Formula, Symmetry, Case, Theory, Remark, Result
NiSi3P4, "I-42m, no. 121", positive charge carriers (holes), r²SCAN + spin-orbit coupling, "The undoped crystal's own electrons and holes change the coefficient by 10 μV/K or more up to 10¹⁹ per cm³ at 600 K and up to 10²⁰ at 900 K, and the second set's often at heavier doping and lower temperature too. Those values hang on the gap, and on giving electrons and holes the same relaxation time. r2SCAN usually makes a gap too narrow. HSE06 gives these bands a gap of 0.90 eV", largest ratio of power factor to scattering time at room temperature with a thermopower of at least 100 μV/K in magnitude 18 ×10¹⁰ W/(m K² s)
PtTi3S8, "R-3m, no. 166", positive charge carriers (holes), r²SCAN + spin-orbit coupling, "The undoped crystal's own electrons and holes change the coefficient by 10 μV/K or more up to 10¹⁹ per cm³ at 600 K and up to 10²⁰ at 900 K, and the second set's often at heavier doping and lower temperature too. Those values hang on the gap, and on giving electrons and holes the same relaxation time. r2SCAN usually makes a gap too narrow. HSE06 gives these bands a gap of 0.74 eV", maximum S²σ/τ at room temperature 9.0 ×10¹⁰ W/(m K² s); maximum S²σ/τ at 600 K 32 ×10¹⁰ W/(m K² s); maximum S²σ/τ at 900 K 57 ×10¹⁰ W/(m K² s)
Ba3Rh(CN)3, "P6_3/m, no. 176", positive charge carriers (holes), r²SCAN + spin-orbit coupling, "The undoped crystal's own electrons and holes change the coefficient by 10 μV/K or more up to 10¹⁹ per cm³ at 600 K and up to 10²⁰ at 900 K, and the second set's often at heavier doping and lower temperature too. Those values, of which some even have their sign reversed, hang on the gap, and on giving electrons and holes the same relaxation time. r2SCAN usually makes a gap too narrow. HSE06 gives these bands a gap of 0.97 eV", maximum S²σ/τ at room temperature 18 ×10¹⁰ W/(m K² s); maximum S²σ/τ at 600 K 27 ×10¹⁰ W/(m K² s); maximum S²σ/τ at 900 K 31 ×10¹⁰ W/(m K² s)
Ga2GeSe, "I-42d, no. 122", n-type carriers, HSE06 + spin-orbit coupling, -, largest ratio of power factor to scattering time at room temperature with a thermopower of at least 100 μV/K in magnitude 1.0 ×10¹⁰ W/(m K² s)
CuTaO3, "C2/m, no. 12", n-type carriers, r²SCAN + spin-orbit coupling, -, maximum S²σ/τ at room temperature 12 ×10¹⁰ W/(m K² s); maximum S²σ/τ at 600 K 11 ×10¹⁰ W/(m K² s); maximum S²σ/τ at 900 K 9.8 ×10¹⁰ W/(m K² s)
ErCuPb, "P6_3mc, no. 186", n-type carriers, r²SCAN + spin-orbit coupling, "The undoped crystal's own electrons and holes change the coefficient by 10 μV/K or more up to 10²¹ per cm³ at 300 K, up to 10²¹ at 600 K and up to 10²¹ at 900 K, and the second set's often at heavier doping and lower temperature too. Those values hang on the overlap, and on giving electrons and holes the same relaxation time. r2SCAN can close a real gap. In the DFT code and without spin-orbit coupling, HSE06 gives these bands no gap", maximum S²σ/τ at room temperature 1.9 ×10¹⁰ W/(m K² s); maximum S²σ/τ at 600 K 7.8 ×10¹⁰ W/(m K² s); maximum S²σ/τ at 900 K 16 ×10¹⁰ W/(m K² s)
C6H4Ag2N4, "P2_1/c, no. 14", positive charge carriers (holes), HSE06 + spin-orbit coupling, -, maximum S²σ/τ at room temperature 6.1 ×10¹⁰ W/(m K² s)
CsAl(SO4)2, "P-3m1, no. 164", n-type carriers, HSE06 + spin-orbit coupling, -, maximum S²σ/τ at room temperature 3.0 ×10¹⁰ W/(m K² s); maximum S²σ/τ at 600 K 8.3 ×10¹⁰ W/(m K² s); maximum S²σ/τ at 900 K 15 ×10¹⁰ W/(m K² s)